r2SCAN+rVV10 run on MoAt₃ (#193) finished: electrons per atom (filled shells, Mo 4d) = 5.0, band centre from the valence band top (filled shells, Mo 4d) = -2.02 eV, electrons per atom (filled shells, At 6p) = 5.1, band centre from the valence band top (filled shells, At 6p) = -2.23 eV
r2SCAN+rVV10 run on C₁₀H₁₈ (#14) finished: energy of formation = -0.10 eV per atom
DFT (r2SCAN) run on AlOsO₄ (#109) finished: energy of formation = -2.02 eV per atom
DFT (r2SCAN) run on Zr₅Ru₆Zn (#71) (remark: metallic, and in good metals electrons carry most of the heat) finished: bulk over shear modulus = 2.24, longitudinal sound speed = 5.73 km/s, transverse sound speed = 3.03 km/s, mean sound speed = 3.39 km/s, Debye temperature = 396 K, minimum lattice thermal conductivity = 1.0 W/(m K)
r2SCAN+rVV10 run on La₄AgSe₂S (#10) finished: elastic constant (C11) = 105 GPa, elastic constant (C12) = 46.0 GPa, elastic constant (C13) = 56.8 GPa, elastic constant (C22) = 107 GPa, elastic constant (C23) = 60.4 GPa, elastic constant (C33) = 91.8 GPa
DFT (r2SCAN) run on Ga₂Si₂O₇(100) slab (#14) finished: surface ionization energy = 8.45 eV
mBEEF run on NbNi2Si2 (I4/mmm) finished: density of states within about 0.2 eV of the Fermi level = 0.520 states/eV per atom
DFT (r2SCAN) run on PtBi₂ on top of Si(110) finished: interface energy = 0.59 J/m²
DFT (r2SCAN) run on Pt2AlO6 (P42/mnm) finished: volume = 10.2 Å³ per atom
DFT (LDA) run on Zr3RuRhPtIn3 (P-6) finished: bulk modulus = 159 GPa
DFT (r2SCAN) run on Ca₂EuRuO₆ (#7) finished: field gradient Vzz (Ru) = -1.89 ×10²¹ V/m², field gradient's asymmetry (Ru) = 0.75, quadrupole coupling size (Ru) = 21.1 MHz, highest NQR line (Ru) = 5.81 MHz
hybrid DFT (HSE06) run on CaFeIrP₂(100) slab (#119), 5.8 Å film (remark: doubtful: it includes the strain energy of another functional's geometry) finished: surface energy = 1.64 J/m²
DFT (r2SCAN) run on LaZr (#57) finished: field gradient Vzz (La) = -5.46 ×10²¹ V/m², field gradient's asymmetry (La) = 0.17, quadrupole coupling size (La) = 27.2 MHz, highest NQR line (La) = 5.81 MHz, field gradient Vzz (Zr) = 6.10 ×10²¹ V/m², field gradient's asymmetry (Zr) = 0.19
DFT (r2SCAN) run on pyrochlore Pt₂In₂O₇ finished: mean longitudinal polar phonon = 39 meV
DFT (r2SCAN) run on CaSc₄Se₅ (#12) finished: states at the Fermi level per eV per atom of its element (Ca 3d) = 0.16, states at the Fermi level per eV per atom of its element (Sc 3d) = 1.02, states at the Fermi level per eV per atom of its element (Se 4p) = 0.047
DFT (r2SCAN) run on Cs₄NaAu₃ (#25) finished: interband ε2 (0.5 eV) = 14, interband ε2 (0.75 eV) = 11, interband ε2 (1 eV) = 8.9, interband ε2 (1.25 eV) = 7.8, interband ε2 (1.5 eV) = 5.7, interband ε2 (2 eV) = 5.2
DFT (r2SCAN) run on ScHfNi (#62) finished: interband ε2 (3 eV) = 15, interband ε2 (5 eV) = 8.7
r2SCAN with HSE06 band edges run on Sr6Al7O16F (I-42d), Fe on Al's site, site 16e at 0.02 0.73 0.39, in the growth that favours it most finished: formation energy with Fermi level at valence band top (charge -1) = 5.36 eV, formation energy with Fermi level at valence band top (charge -2) = 11.11 eV
r2SCAN+U run on Co₂Pd₂O₇ (#227) finished: states at the Fermi level = 0.33 per eV per atom
r2SCAN+U shifted to the HSE06 gap run on CaCoFeF₆ (#102) finished: onset of direct absorption at 1 per μm = 5.87 eV, calculated onset above band gap = 2.20 eV, onset of direct absorption at 10 per μm = 6.64 eV, direct absorption at 589 nm = 0.00 per μm, efficiency of an ideal solar cell 0.5 μm thick by direct absorption = 0.0 %
r2SCAN+rVV10 run on K3Np3HfS8 (R-3m), 237Np Mössbauer spectrum finished: isomer shift against NpAl2 (Np) = 21 mm/s
DFT (r2SCAN) run on Zr₂Mn₃Ga (#194) finished: states at the Fermi level = 0.75 per eV per atom
r2SCAN+rVV10 with HSE06 band edges run on SnO(001) on a CuBSe₂(101) substrate finished: valence offset (film less substrate) = 0.363 eV, conduction offset (film less substrate) = -1.74 eV
DFT (r2SCAN) run on VPd₅Au₂(100) slab (#139), 7.9 Å film (remark: doubtful) finished: work function = 4.98 eV
DFT (r2SCAN) run on BaW₂TeO₉ (#4) finished: hole mass (along b) = 3.4 m_e, hole mass (along a) = 5.3 m_e, hole mass (along c) = 17 m_e
DFT (r2SCAN) run on La₂Au₅Zn₅ (#47) finished: interband ε2 (3 eV) = 6.2, interband ε2 (5 eV) = 7.3
DFT (r2SCAN) run on SrPt₃Ga₂ (#191), neutral strontium vacancy, 36-atom cell, from the pure elements finished: defect formation energy = 3.27 eV
DFT (PBEsol) run on Sc₃Pd₂Cu (#123) finished: density of states within about 0.2 eV of the Fermi level = 0.677 states/eV per atom
DFT (r2SCAN) run on YCo₃Ga₂ (#191), zirconium substituting for yttrium (6-fold site), 1 in 6 finished: lattice constant a = 8.720 Å, lattice constant c = 4.021 Å, mean distance from the doped site to its 6 nearest neighbours = 2.695 Å, change in volume per atom = -0.826 %
r2SCAN+rVV10 with HSE06 band edges run on ZrS₂ monolayer in contact with NbS₂ (remark: this method failed a lab check: a barrier's change between two contacts, against spectra) finished: electron barrier = 1.13 eV, hole barrier = 0.855 eV
r2SCAN+U run on BaSm₂NiO₅ (#71) finished: elastic constant (C11) = 272 GPa, elastic constant (C12) = 58.7 GPa, elastic constant (C13) = 106 GPa, elastic constant (C22) = 256 GPa, elastic constant (C23) = 70.9 GPa, elastic constant (C33) = 244 GPa
TPSS run on Pt₆AgAu (#123), +3% biaxial strain in the (001) plane, other dimensions held finished: calculated band gap = 0.00 eV